DFT results

compound; space group; system; theory; lattice thermal conductivity κL [W/(m·K)]; lattice thermal conductivity κ_pure of isotopically pure material [W/(m·K)]; lattice contribution to the thermal conductivity with 100 nm grains [W/(m·K)]; phonon thermal diffusivity [mm²/s]; volumetric heat capacity at constant volume [MJ/(m³ K)]; Cv-weighted anharmonic phonon linewidth as % of frequency
Ca2MgP2; Cmc2_1, orthorhombic; at 300 K; r2SCAN; 3.9; 3.9; 2.7; 2.4; 1.60; 1.4